Q: What does PBE give for RuOS in No. 65?
A: The cell volume (12 atoms) is 165.7 Å³.

Task: estimate the mBEEF result for the Ta-Ti-Ni compound Ta2TiNi in No. 99.
Answer: cell volume (Z = 1) 61.62 Å³

Q: What does r²SCAN give for Zr2Ru6B in Fm-3m?
A: The cell volume is 516.6 Å³, the number of atoms in the cell is 36 and the volume per atom is 14.35 Å³.

Task: estimate the PBE result for the lead lanthanum titanium oxide PbLa2TiO6 in No. 148.
Answer: cell volume (hexagonal axes, Z = 3) 461.9 Å³

Task: estimate the WC result for the Ag-Cu-Co-Sn compound AgCuCoSn in No. 216.
Answer: cell volume 237.7 Å³ and number of atoms in the cell 16

Q: What does r2SCAN+rVV10 give for Fr2SbBr6 in Fm-3m?
A: The cell volume is 1289 Å³ and the number of atoms in the cell is 36.

Q: What does PBEsol give for Ca3Mg2In3 in Immm?
A: The cell volume (Z = 2) is 410.7 Å³ and the volume per atom is 25.67 Å³.

Q: What does LDA give for ordered Hg0.75Zn0.25Te in No. 115?
A: The cell volume is 255.2 Å³ and the number of atoms in the cell is 8.